First-principles data

Compound; Symmetry; Functional; Remark; Result
SnTiCa2O6; P4mm, #99; r2SCAN meta-GGA; -; "unit cell volume (10 atoms) 124.7 Å³; volume per atom 12.47 Å³"
BaPdAuGa; R3m; SevenNet-0 (machine-learned potential); -; unit cell volume (hexagonal axes, Z = 3) 303.1 Å³
wurtzite ZnTe; P63mc; Stillinger-Weber (force field); -; unit cell volume (Z = 2) 113.5 Å³
InCu2Mg3; P4/mmm, #123; GGA-PBEsol; -; unit cell volume (6 atoms) 105.2 Å³
GdBe13; Fm-3c; r²SCAN+rVV10; -; unit cell volume (112 atoms) 1063 Å³
MnIn3P4; I-42m; r2SCAN meta-GGA; -; unit cell volume (Z = 2) 390.4 Å³
ZnPbF6; R-3, #148; r²SCAN+rVV10; -; "unit cell volume (hexagonal axes, 24 atoms) 317.0 Å³; volume per atom 13.21 Å³"
Hf3Sc; P63/mmc, #194; r2SCAN meta-GGA; -; "unit cell volume (Z = 2) 181.0 Å³; volume per atom 22.63 Å³"
Be2Rb2Br5Cl; Cm, #8; GGA-PBEsol; -; "unit cell volume 614.5 Å³; number of atoms in the cell 20"
Ga2MgS4; R-3m, #166; r²SCAN+rVV10; -; "unit cell volume (hexagonal axes, 21 atoms) 433.6 Å³; volume per atom 20.65 Å³"
CuAl; P4/mmm, #123; EAM (force field); doubtful: it relaxed to a cell whose proportions differ from the given one's by over 8%; unit cell volume (Z = 1) 25.24 Å³
TiCu3Al4; P4/mmm; GGA-PBEsol; -; "unit cell volume 109.6 Å³; number of atoms in the cell 8"
AlIn3Sb3As; Cm, #8; DFT-LDA; -; "unit cell volume 490.5 Å³; number of formula units Z 2"
SrBa7S8; P-6m2, #187; r2SCAN meta-GGA; -; "unit cell volume 511.8 Å³; number of formula units Z 1"
Co2Ni2GePb; P4mm, #99; SOGGA; -; unit cell volume (Z = 1) 79.86 Å³
ZrF4; Ccce, #68; PBE+D3(BJ); -; "unit cell volume (20 atoms) 249.6 Å³; volume per atom 12.48 Å³"